First-principles data

| Formula | Symmetry | Theory | Result |
|---|---|---|---|
| DyCoIn5 | P4/mmm | r2SCAN | phonon cut-off frequency ν_max 205 1/cm; centroid of the phonon DOS 117 1/cm; Debye temperature ΘD based on the mean phonon frequency ⟨ω⟩ 225 K; largest phonon DOS gap 0 1/cm; zero-point energy (ZPE) 21.8 meV atom⁻¹; heat capacity per unit mass at constant volume and 298 K 0.213 kJ/(kg K) |
| Cs3Fe2F9 | P63/mmc | r²SCAN+U | phonon cut-off frequency ν_max 578 1/cm; highest longitudinal-optic mode frequency at the Brillouin zone centre 578 1/cm; centroid of the phonon DOS 222 1/cm; Debye temperature ΘD based on the mean phonon frequency ⟨ω⟩ 425 K; largest phonon DOS gap 65 1/cm; zero-point energy (ZPE) 41.2 meV atom⁻¹ |